{"formula": "Li2CeTeO6", "sg": "R-3", "xc": "r2SCAN", "hull distance [meV per atom]": 30, "cohesive energy per atom [eV/atom]": 4.91, "theoretical density [g/cm³]": 5.29, "formation energy with SOC [eV/atom]": -2.256}
{"formula": "CsTlGeOSe2", "sg": "C2/m, #12", "xc": "r2SCAN+rVV10", "hull distance [meV per atom]": 27, "cohesive energy per atom [eV/atom]": 3.66, "theoretical density [g/cm³]": 5.47, "formation energy with SOC [eV/atom]": -1.070}
{"formula": "Cu6Zn3Sn3Se4S8", "sg": "Cm", "xc": "r2SCAN", "hull distance [meV per atom]": 18, "cohesive energy per atom [eV/atom]": 3.50, "theoretical density [g/cm³]": 5.00, "formation energy with SOC [eV/atom]": -0.531}
{"formula": "TlNd(SeO4)2", "sg": "C2/m, #12", "xc": "r2SCAN", "remark": "4f levels left out", "hull distance [meV per atom]": 1, "theoretical density [g/cm³]": 4.63, "formation energy with SOC [eV/atom]": -1.435}
{"formula": "Na2CuV2O4F6·2H2O", "sg": "P2_1/c, #14", "xc": "r2SCAN+U", "hull distance [meV per atom]": 0.0, "theoretical density [g/cm³]": 3.24}
{"formula": "K3LaSc2Te6", "sg": "C2/m, #12", "xc": "r2SCAN+rVV10", "hull distance [meV per atom]": 18, "cohesive energy per atom [eV/atom]": 4.09, "theoretical density [g/cm³]": 4.50, "formation energy with SOC [eV/atom]": -1.546}
{"formula": "ordered AlSb0.5As0.5", "sg": "P-4m2, #115", "xc": "r2SCAN+rVV10", "hull distance [meV per atom]": 37, "cohesive energy per atom [eV/atom]": 3.72, "theoretical density [g/cm³]": 4.03, "formation energy with SOC [eV/atom]": -0.385}
{"formula": "RbMnAuS2", "sg": "Cmme", "xc": "r2SCAN+rVV10", "hull distance [meV per atom]": 0.0, "cohesive energy per atom [eV/atom]": 3.85, "theoretical density [g/cm³]": 5.58, "formation energy with SOC [eV/atom]": -0.994}
{"formula": "cubic SrF2", "lab value": "cohesive energy = 5.3 eV per atom, density = 4.28 g/cm³ (single crystal)", "xc": "r2SCAN", "hull distance [meV per atom]": 0.0, "cohesive energy per atom [eV/atom]": 5.42, "theoretical density [g/cm³]": 4.30}
{"formula": "CsAgBaCl4", "sg": "P2_1/m, #11", "xc": "r2SCAN+rVV10", "hull distance [meV per atom]": 54, "cohesive energy per atom [eV/atom]": 3.74, "theoretical density [g/cm³]": 3.92}
{"formula": "Na2Cr2O7", "sg": "P-1, #2", "xc": "r2SCAN", "hull distance [meV per atom]": 0.0, "cohesive energy per atom [eV/atom]": 4.59, "theoretical density [g/cm³]": 2.79}
{"formula": "OsBrCl3", "sg": "P2_1/c, #14", "xc": "r2SCAN+rVV10", "hull distance [meV per atom]": 57, "cohesive energy per atom [eV/atom]": 3.32, "theoretical density [g/cm³]": 4.98, "formation energy with SOC [eV/atom]": -0.524}
{"formula": "PdGaF6", "sg": "P-1, #2", "xc": "r2SCAN", "hull distance [meV per atom]": 53, "cohesive energy per atom [eV/atom]": 3.67, "theoretical density [g/cm³]": 5.00}
{"formula": "NaNiIrF6", "sg": "P-31c, #163", "xc": "r2SCAN+U", "hull distance [meV per atom]": 40, "theoretical density [g/cm³]": 5.54, "formation energy with SOC [eV/atom]": -2.159}
{"formula": "KMgVCl6", "sg": "C2/c, #15", "xc": "r2SCAN+U+rVV10", "hull distance [meV per atom]": 8, "theoretical density [g/cm³]": 2.31}
{"formula": "Rb2PdTe2", "sg": "Immm, #71", "xc": "r2SCAN+rVV10", "hull distance [meV per atom]": 0.0, "cohesive energy per atom [eV/atom]": 3.16, "theoretical density [g/cm³]": 5.12, "formation energy with SOC [eV/atom]": -0.929}
{"formula": "MgCoF4", "sg": "I-42m, #121", "xc": "r2SCAN+U", "hull distance [meV per atom]": 81, "theoretical density [g/cm³]": 4.12}
{"formula": "TcPO5", "sg": "C2/c, #15", "xc": "r2SCAN", "hull distance [meV per atom]": 0.0, "cohesive energy per atom [eV/atom]": 5.36, "theoretical density [g/cm³]": 3.46}
{"formula": "Cs2PdRh2S4", "sg": "Fmmm, #69", "xc": "r2SCAN+rVV10", "hull distance [meV per atom]": 28, "cohesive energy per atom [eV/atom]": 4.17, "theoretical density [g/cm³]": 5.13}
{"formula": "CuNbO3", "sg": "R-3c", "xc": "r2SCAN", "hull distance [meV per atom]": 81, "cohesive energy per atom [eV/atom]": 5.87, "theoretical density [g/cm³]": 6.16}
{"formula": "Na3YSc2S6", "sg": "C2/m, #12", "xc": "r2SCAN", "hull distance [meV per atom]": 8, "cohesive energy per atom [eV/atom]": 4.81, "theoretical density [g/cm³]": 2.90}
{"formula": "CsPbBiCl6", "sg": "P312, #149", "xc": "r2SCAN+rVV10", "hull distance [meV per atom]": 67, "cohesive energy per atom [eV/atom]": 3.13, "theoretical density [g/cm³]": 3.76, "formation energy with SOC [eV/atom]": -1.454}
{"formula": "Cs2U3PuO12", "sg": "R-3m, #166", "xc": "r2SCAN", "hull distance [meV per atom]": 22, "cohesive energy per atom [eV/atom]": 6.22, "theoretical density [g/cm³]": 6.65, "formation energy with SOC [eV/atom]": -3.215}
{"formula": "GaNb4Te6Se2", "sg": "Imm2, #44", "xc": "r2SCAN+rVV10", "hull distance [meV per atom]": 0.0, "cohesive energy per atom [eV/atom]": 4.56, "theoretical density [g/cm³]": 6.70, "formation energy with SOC [eV/atom]": -0.667}
{"formula": "CaWO4", "sg": "Cmc2_1, #36", "lab value": "CaWO4 (I41/a): formation enthalpy = -1623 kJ/mol (298 K); CaWO4 (scheelite, I41/a): density = 6.1 g/cm³ (synthetic)", "xc": "r2SCAN", "hull distance [meV per atom]": 102, "cohesive energy per atom [eV/atom]": 6.34, "theoretical density [g/cm³]": 6.20, "formation energy with SOC [eV/atom]": -2.765}
{"formula": "C5H10Ag2N4S2", "sg": "P2/c", "xc": "r2SCAN+rVV10", "hull distance [meV per atom]": 178, "cohesive energy per atom [eV/atom]": 4.14, "theoretical density [g/cm³]": 2.59}
{"formula": "C8H15F6N2P", "sg": "P2_1/m, #11", "xc": "r2SCAN+rVV10", "hull distance [meV per atom]": 101, "cohesive energy per atom [eV/atom]": 4.38, "theoretical density [g/cm³]": 1.66}
{"formula": "C6H8CoO4", "sg": "C2/c, #15", "xc": "r2SCAN+rVV10", "hull distance [meV per atom]": 110, "cohesive energy per atom [eV/atom]": 4.84, "theoretical density [g/cm³]": 2.00}
{"formula": "MnCl2·2H2O", "sg": "C2/m, #12", "lab value": "density = 2.259 g/cm³ (298 K, X-ray diffraction)", "xc": "r2SCAN+U+rVV10", "hull distance [meV per atom]": 0.0, "theoretical density [g/cm³]": 2.36}
{"formula": "InPaGe2O8", "sg": "I-4m2, #119", "xc": "r2SCAN", "hull distance [meV per atom]": 47, "cohesive energy per atom [eV/atom]": 5.65, "theoretical density [g/cm³]": 6.73, "formation energy with SOC [eV/atom]": -2.382}
{"formula": "Ni2HfGeO6", "sg": "R3", "xc": "r2SCAN+U", "hull distance [meV per atom]": 88, "theoretical density [g/cm³]": 7.47, "formation energy with SOC [eV/atom]": -2.191}
{"formula": "Rb2CeNpS6", "sg": "Fm-3m, #225", "xc": "r2SCAN+rVV10", "hull distance [meV per atom]": 146, "cohesive energy per atom [eV/atom]": 4.49, "theoretical density [g/cm³]": 4.37, "formation energy with SOC [eV/atom]": -1.572}